{"compound": "ScNi4Si3", "space_group": "No. 38", "method": "PET-MAD, harmonic, on a structure that the potential relaxed and DFT didn't", "ω_upper/ω_lower of the lowest phonon gap (MLIP, 1 if none)": 1.03, "vibrational zero-point energy calculated with a machine learning force field [meV/atom]": 45.8, "MLIP vibrational entropy S_vib at 298 K [J/(mol K)]": 196.0}
{"compound": "LaAl3Te6", "space_group": "No. 15", "method": "PET-MAD, harmonic, on a structure that the potential relaxed and DFT didn't", "ω_upper/ω_lower of the lowest phonon gap (MLIP, 1 if none)": 1.67, "vibrational zero-point energy calculated with a machine learning force field [meV/atom]": 27.7, "MLIP vibrational entropy S_vib at 298 K [J/(mol K)]": 404}
{"compound": "Ir2WTe6", "space_group": "No. 2", "method": "PET-MAD, harmonic, on a structure that the potential relaxed and DFT didn't", "ω_upper/ω_lower of the lowest phonon gap (MLIP, 1 if none)": 1.07, "vibrational zero-point energy calculated with a machine learning force field [meV/atom]": 22.7, "MLIP vibrational entropy S_vib at 298 K [J/(mol K)]": 369.0}
{"compound": "Ru3Au5", "space_group": "No. 59", "method": "PET-MAD, harmonic, on a structure that the potential relaxed and DFT didn't", "ω_upper/ω_lower of the lowest phonon gap (MLIP, 1 if none)": 1, "vibrational zero-point energy calculated with a machine learning force field [meV/atom]": 22.2, "MLIP vibrational entropy S_vib at 298 K [J/(mol K)]": 338.4}
{"compound": "BiZn2RhO5", "space_group": "No. 63", "method": "PET-MAD, harmonic, on a structure that the potential relaxed and DFT didn't", "ω_upper/ω_lower of the lowest phonon gap (MLIP, 1 if none)": 1, "vibrational zero-point energy calculated with a machine learning force field [meV/atom]": 59.1, "MLIP vibrational entropy S_vib at 298 K [J/(mol K)]": 199.8}
{"compound": "Sr3RuO5", "space_group": "P4/mbm", "method": "PET-OMat, harmonic, on a structure that the potential relaxed and DFT didn't", "ω_upper/ω_lower of the lowest phonon gap (MLIP, 1 if none)": 1.1, "vibrational zero-point energy calculated with a machine learning force field [meV/atom]": 48.4, "MLIP vibrational entropy S_vib at 298 K [J/(mol K)]": 232.2}
{"compound": "Ti4AgIn", "space_group": "No. 65", "system": "element: Ti", "method": "a learned potential, harmonic, on a structure that the potential relaxed and DFT didn't", "ω_upper/ω_lower of the lowest phonon gap (MLIP, 1 if none)": 1, "vibrational zero-point energy calculated with a machine learning force field [meV/atom]": 33.3, "MLIP vibrational entropy S_vib at 298 K [J/(mol K)]": 189.6, "centroid of the Ti partial VDOS from a machine-learned force field (MLFF) [cm⁻¹]": 211, "MLIP-predicted per-axis RMS thermal displacement of Ti atoms at 298 K [Å]": 0.077}
{"compound": "Rb5ZnGeBr3", "space_group": "No. 11", "method": "PET-MAD, harmonic, on a structure that the potential relaxed and DFT didn't", "ω_upper/ω_lower of the lowest phonon gap (MLIP, 1 if none)": 1.1, "vibrational zero-point energy calculated with a machine learning force field [meV/atom]": 14.5, "MLIP vibrational entropy S_vib at 298 K [J/(mol K)]": 531}
{"compound": "ZnNi2GeO5", "space_group": "No. 11", "method": "PET-OMat, harmonic, on a structure that the potential relaxed and DFT didn't", "ω_upper/ω_lower of the lowest phonon gap (MLIP, 1 if none)": 1.02, "vibrational zero-point energy calculated with a machine learning force field [meV/atom]": 64.1, "MLIP vibrational entropy S_vib at 298 K [J/(mol K)]": 166.5}
{"compound": "Mo8Si15As", "space_group": "No. 99", "method": "a learned potential, harmonic, on a structure that the potential relaxed and DFT didn't", "ω_upper/ω_lower of the lowest phonon gap (MLIP, 1 if none)": 1, "vibrational zero-point energy calculated with a machine learning force field [meV/atom]": 52.4, "MLIP vibrational entropy S_vib at 298 K [J/(mol K)]": 490}
{"compound": "GeSbBr8", "space_group": "No. 2", "method": "PET-MAD, harmonic, on a structure that the potential relaxed and DFT didn't", "ω_upper/ω_lower of the lowest phonon gap (MLIP, 1 if none)": 1.73, "vibrational zero-point energy calculated with a machine learning force field [meV/atom]": 20.5, "MLIP vibrational entropy S_vib at 298 K [J/(mol K)]": 504}
{"compound": "LaTiAs2", "space_group": "No. 57", "method": "PET-OMat, harmonic, on a structure that the potential relaxed and DFT didn't", "ω_upper/ω_lower of the lowest phonon gap (MLIP, 1 if none)": 1, "vibrational zero-point energy calculated with a machine learning force field [meV/atom]": 27.8, "MLIP vibrational entropy S_vib at 298 K [J/(mol K)]": 144.8}
{"compound": "Tl2In4GeSe8", "space_group": "P4", "method": "a learned potential, harmonic, on a structure that the potential relaxed and DFT didn't", "ω_upper/ω_lower of the lowest phonon gap (MLIP, 1 if none)": 1.17, "vibrational zero-point energy calculated with a machine learning force field [meV/atom]": 21.6, "MLIP vibrational entropy S_vib at 298 K [J/(mol K)]": 672}
{"compound": "BaSiBi2", "space_group": "P21", "method": "a learned potential, harmonic, on a structure that the potential relaxed and DFT didn't", "ω_upper/ω_lower of the lowest phonon gap (MLIP, 1 if none)": 1, "vibrational zero-point energy calculated with a machine learning force field [meV/atom]": 24.7, "MLIP vibrational entropy S_vib at 298 K [J/(mol K)]": 186.4}
{"compound": "CuIn2Si2N5", "space_group": "Cmc21", "method": "PET-MAD, harmonic, on a structure that the potential relaxed and DFT didn't", "ω_upper/ω_lower of the lowest phonon gap (MLIP, 1 if none)": 1.14, "vibrational zero-point energy calculated with a machine learning force field [meV/atom]": 84.1, "MLIP vibrational entropy S_vib at 298 K [J/(mol K)]": 171}
{"compound": "SrPbO3", "space_group": "No. 148", "method": "a learned potential, harmonic, on a structure that the potential relaxed and DFT didn't", "ω_upper/ω_lower of the lowest phonon gap (MLIP, 1 if none)": 1.09, "vibrational zero-point energy calculated with a machine learning force field [meV/atom]": 53.3, "MLIP vibrational entropy S_vib at 298 K [J/(mol K)]": 123.0}
{"compound": "ZrMo2N4", "space_group": "No. 57", "method": "PET-MAD, harmonic, on a structure that the potential relaxed and DFT didn't", "ω_upper/ω_lower of the lowest phonon gap (MLIP, 1 if none)": 1.26, "vibrational zero-point energy calculated with a machine learning force field [meV/atom]": 79.1, "MLIP vibrational entropy S_vib at 298 K [J/(mol K)]": 100.8}
{"compound": "YMo2N5", "space_group": "No. 59", "method": "PET-MAD, harmonic, on a structure that the potential relaxed and DFT didn't", "ω_upper/ω_lower of the lowest phonon gap (MLIP, 1 if none)": 1.02, "vibrational zero-point energy calculated with a machine learning force field [meV/atom]": 74.2, "MLIP vibrational entropy S_vib at 298 K [J/(mol K)]": 148.0}
{"compound": "CrTiSbO6", "space_group": "No. 149", "method": "a learned potential, harmonic, on a structure that the potential relaxed and DFT didn't", "ω_upper/ω_lower of the lowest phonon gap (MLIP, 1 if none)": 1, "vibrational zero-point energy calculated with a machine learning force field [meV/atom]": 79.6, "MLIP vibrational entropy S_vib at 298 K [J/(mol K)]": 126.9}
{"compound": "LaY2GaO6", "space_group": "No. 36", "method": "PET-MAD, harmonic, on a structure that the potential relaxed and DFT didn't", "ω_upper/ω_lower of the lowest phonon gap (MLIP, 1 if none)": 1, "vibrational zero-point energy calculated with a machine learning force field [meV/atom]": 58.3, "MLIP vibrational entropy S_vib at 298 K [J/(mol K)]": 216}
{"compound": "In2SnO5", "space_group": "No. 2", "method": "PET-MAD, harmonic, on a structure that the potential relaxed and DFT didn't", "ω_upper/ω_lower of the lowest phonon gap (MLIP, 1 if none)": 1.02, "vibrational zero-point energy calculated with a machine learning force field [meV/atom]": 63.5, "MLIP vibrational entropy S_vib at 298 K [J/(mol K)]": 166.4}
{"compound": "Ba2Hf2(O2)F10", "space_group": "No. 12", "method": "a learned potential, harmonic, on a structure that the potential relaxed and DFT didn't", "ω_upper/ω_lower of the lowest phonon gap (MLIP, 1 if none)": 1.04, "vibrational zero-point energy calculated with a machine learning force field [meV/atom]": 51.3, "MLIP vibrational entropy S_vib at 298 K [J/(mol K)]": 411}
{"compound": "Hf6NiSb2", "space_group": "No. 189", "method": "a learned potential, harmonic, on a structure that the potential relaxed and DFT didn't", "ω_upper/ω_lower of the lowest phonon gap (MLIP, 1 if none)": 1.09, "vibrational zero-point energy calculated with a machine learning force field [meV/atom]": 24.4, "MLIP vibrational entropy S_vib at 298 K [J/(mol K)]": 346.5}
{"compound": "TcNiSi2", "space_group": "Ibam", "method": "PET-MAD, harmonic, on a structure that the potential relaxed and DFT didn't", "ω_upper/ω_lower of the lowest phonon gap (MLIP, 1 if none)": 1, "vibrational zero-point energy calculated with a machine learning force field [meV/atom]": 47.6, "MLIP vibrational entropy S_vib at 298 K [J/(mol K)]": 94.0}